DFT results

Li2Ca2AsP in No. 115 was studied in r²SCAN+D3(BJ), where its ω_max(Γ) of the simulation cell equals 357.4 cm-1.
Within PET-OMat-S (machine-learned potential), Si3CSn2 in Imm2 is found to have an ω_max(Γ) of the simulation cell of 493.8 cm-1.